First-principles data

compound; symmetry; case; method; remark; result; measured
TiPd5Al; P4/mmm; -; r2SCAN; -; "shear modulus μ 72.2 GPa; elastic modulus (E) 190 GPa; Poisson's ratio σ 0.31; density 9.41 g cm⁻³; bulk modulus (K) 169 GPa; A_U 0.39"; -
Sr2PtPd3Ga4; P-4m2; -; PBEsol; -; formation energy from the elements -0.75 eV atom⁻¹; -
SrThF6; Fm-3m; -; r²SCAN+D3(BJ); doubtful; hole effective mass m_h* harmonically averaged over directions 1.905 m0; -
TiAu5; P-62m; -; r2SCAN; -; formation energy from the elements -0.21 eV atom⁻¹; -
K2TaNbO6; Imm2; (010)-plane biaxial strain: -2%; PBEsol; -; "lowest zone-centre optic mode frequency (negative when imaginary) -178.6 1/cm; isotropically averaged refractive index n(λ → ∞) 2.420"; KTa0.5Nb0.5O3 (alloy): refractive index 2.275 (film, at 488 nm)
MgFeTiO4; P41; -; r²SCAN+U shifted to the HSE06 gap; -; "zero-frequency electronic refractive index 2.07; optical permittivity ε_opt 4.30; index of refraction n for 589 nm light 2.15; zero-frequency electronic birefringence Δn(0) 0.001; optical birefringence at 589 nm 0.003; reciprocal dispersive power 17"; -
Zr2Ru5ZnSi2; P4/mbm; -; r2SCAN; -; formation energy from the elements -0.64 eV atom⁻¹; -
HgRhF6; R-3; -; r2SCAN; -; net magnetic moment μ 0.00 μB/atom; -
VCr2Mn3; P4/mmm; -; r2SCAN; -; "shear modulus μ 78.9 GPa; elastic modulus (E) 184 GPa; Poisson's ratio σ 0.17; density 6.35 g cm⁻³; bulk modulus (K) 91.8 GPa; A_U 0.07"; -
Ba2ZnAs2; Cmc21; T/K = 300; r²SCAN+rVV10; -; "phonon frequency at 50% of cumulative κ_lat (grain size 100 nm) 46 1/cm; phonon frequency at 90% of cumulative κ_lat (grain size 100 nm) 117 1/cm"; -
Na3Co7O14; Cm; -; r²SCAN+U+rVV10; -; net magnetic moment μ 0.00 μB/atom; -
Ag2MgGeS2Se2; Fmm2; -; B1WC; -; theoretical direct gap E_g,dir 1.429 eV; -
AgMg (110) in contact with baddeleyite-structured HfO2 (001); -; -; r²SCAN+rVV10; this method failed a lab check: a work of adhesion's change between two substrates; "W_sep 1.37 J/m²; W_adh (upper limit 2 × metal surface energy) 1.37 J/m²; wetting angle θ 75 degrees"; -
La6AuSn2; P-62m; -; r2SCAN; -; "La 5d partial density of states at the Fermi level per eV per La atom 0.77; La 4f partial density of states at the Fermi level per eV per La atom 0.086; Au 5d partial density of states at the Fermi level per eV per Au atom 0.052; Sn 5s partial density of states at the Fermi level per eV per Sn atom 0.020; Sn 5p partial density of states at the Fermi level per eV per Sn atom 0.29"; -
alluaudite-type NaMn3(HPO4)2(PO4); -; -; r²SCAN+U; -; spacing between the uppermost valence band and the next one of like spin 0.09 eV; -
TiNi3; P63/mmc; -; r2SCAN; -; "interband contribution to ε_2 at 3 eV 25; interband contribution to ε_2 at 5 eV 8.7"; -